First-principles data

crystal, functional, free energy of segregation to grain boundaries [eV], segregation energy at the deepest site [eV], volume added per dissolved atom [Å³]
Cu(Sb) alloy at 500 K, r²SCAN, -0.728, -1.09, 11.6
Cu(Bi) alloy at 750 K, r²SCAN, -1.03, -1.52, 16.3